DFT results

Task: estimate the r2SCAN+U+rVV10 result for K3NaFeCl6 in #12.
Answer: net magnetic moment 0.00 μB per formula unit

Q: What does r2SCAN meta-GGA give for Pd3PtAu2 in #123?
A: The magnetic moment per formula unit is 1.08 μB.

Task: estimate the r2SCAN+U result for Ba2CeNiO5 in #36.
Answer: magnetic moment 0.00 μB/formula unit

Q: What does r2SCAN meta-GGA give for Ba2LuO5 in #13 (remark: the magnetic order is undecided)?
A: The net moment is 0.50 μB per formula unit.